Simulation summary

r2SCAN+rVV10 with HSE06 band edges gives hexagonal Ta2GaC (0001) on orthorhombic Sr2Ge (100) (remark: this method failed a lab check: a barrier's change between two metals on one substrate) an n-type barrier height of -0.03 eV and a p-type barrier height of 0.81 eV.
r2SCAN+rVV10 with HSE06 band edges predicts that cubic Nb (110) on rhombohedral TeO3 (11-20) (remark: this method failed a lab check: a barrier's change between two metals on one substrate) has an n-type barrier height of -0.291 eV and a p-type barrier height of 3.44 eV.